{"formula": "Ni3In2Ag", "sg": "P6/mmm", "xc": "DFT-PBEsol", "unit cell volume (6 atoms) [Å³]": 98.34}
{"formula": "body-centered cubic K", "xc": "optB88-vdW", "cell volume (2 atoms) [Å³]": 144.4}